Simulation summary

[r2SCAN+D4] C2H6Se2 (space group Fdd2): cell volume = 2006 Å³, number of atoms in the cell = 160, volume per atom = 12.54 Å³
[MS1] W3Mo3Al2 (space group Pmm2): cell volume (8 atoms) = 121.2 Å³, volume per atom = 15.15 Å³
[r2SCAN+D4] SiTeS (space group P2_1/c): volume of the conventional unit cell (12 atoms) = 354.7 Å³, volume per atom = 29.56 Å³
[GGA-PBE] SrPbPI (space group Pmm2): unit cell volume = 181.7 Å³, number of formula units Z = 1, volume per atom = 45.42 Å³
[PET-OMat-S (machine-learned potential)] rock-salt SnSe (space group Fm-3m): volume of the unit cell = 222.2 Å³, number of formula units Z = 4
[GGA-PBEsol] Ca2Zn3Al (space group P6_3/mmc): unit cell volume (Z = 2) = 233.1 Å³, volume per atom = 19.42 Å³
[GGA-PBEsol] AlB2As3 (space group I-4m2): conventional cell volume = 196.4 Å³, number of atoms in the cell = 12
[GGA-PBE] NaAgGeS3 (space group P2_1): conventional cell volume = 293.8 Å³, number of atoms in the cell = 12
[r²SCAN] Th3Si4H2 (space group P-62m): unit-cell volume = 177.3 Å³, number of formula units Z = 1
[r2SCAN+rVV10] Na3CuSeCl2 (space group P6_3/mmc): unit cell volume = 294.3 Å³, number of formula units Z = 2
[BEEF-vdW] Ca3Pd15Bi2 (space group P63/mmc): cell volume = 728.4 Å³, number of formula units Z = 2
[rigid-ion Morse (force field)] SnSi3O8 (space group P3): unit cell volume (12 atoms) = 221.9 Å³